First-principles data

crystal, functional, "PBEsol gap of the bands other than f, at the valence in the Hubbard-I limit [eV]"
garnet-type Sm3Li3Te2O12, PBEsol, 3.6